Calculated properties

Hf2Nb2TiC5 (R3m) by r2SCAN+rVV10 => density of states within about 0.4 eV of the Fermi level 0.270 states/eV per atom
sinoite (disilicon dinitride oxide), F dopant on a N site (FN) by r2SCAN with HSE06 band edges => transition level above valence band (+2/0) 2.68 eV, transition level below conduction band (+2/0) 3.93 eV, transition level above valence band (0/-1) 4.43 eV, transition level below conduction band (0/-1) 2.18 eV, transition level above valence band (-1/-2) 4.75 eV, transition level below conduction band (-1/-2) 1.86 eV
Y3RhO6 (R-3), temperature: 600 K by r2SCAN meta-GGA => median free path (heat carriers) 38 nm, median speed (heat carriers) 3.1 km/s, median lifetime (heat carriers) 11 ps
Nb2Rh9Cu (P4/mmm) by r2SCAN meta-GGA => plasma frequency 4.83 eV, rms Fermi velocity 3.80 ×10⁵ m/s, resistivity times mean free path 9.15 ×10⁻¹⁶ Ω m², lowest plasma frequency 3.90 eV, highest plasma frequency 5.24 eV, resistivity times mean free path along best axis 7.86 ×10⁻¹⁶ Ω m²